First-principles data

LAK run on Cs2LaBiSe4 in P2/m finished: volume of the unit cell = 293.4 Å³, number of atoms in the cell = 8
PET-OMAD-S (machine-learned potential) run on hexagonal GaInO3 in P63/mmc finished: cell volume (10 atoms) = 115.8 Å³
r²SCAN+rVV10 run on Cs4Cu6S5 in P31m finished: unit cell volume = 460.5 Å³, number of atoms in the cell = 15
r2SCAN run on NiPdBa2Sb2 in P-6m2 finished: volume of the conventional unit cell (6 atoms) = 175.8 Å³, volume per atom = 29.30 Å³
LDA run on MgRuO4 in Pnc2 finished: volume of the conventional unit cell = 121.5 Å³, number of atoms in the cell = 12
HSE12s run on Ti3C2O in C2/m finished: cell volume V (Z = 4) = 234.7 Å³
r2SCAN run on Cu3NiLa4 in Pm finished: volume of the conventional unit cell = 193.1 Å³, number of formula units Z = 1
MACE-MPA-0 (machine-learned potential) run on SnCdTeO6 in P312 finished: unit cell volume = 121.2 Å³, number of atoms in the cell = 9, volume per atom = 13.47 Å³
PBE run on Zn2HfSnN4 in Pc finished: unit cell volume (16 atoms) = 221.3 Å³, volume per atom = 13.83 Å³
r²SCAN+D3(BJ)-ATM run on MoTi2Ge2 in P4/mbm finished: conventional cell volume = 154.1 Å³, number of formula units Z = 2
PBEsol run on Ga2Au2HfBa in P-6m2 finished: cell volume (6 atoms) = 133.5 Å³
TPSS run on Hf2K2O5 in C2/m finished: cell volume V (18 atoms) = 334.8 Å³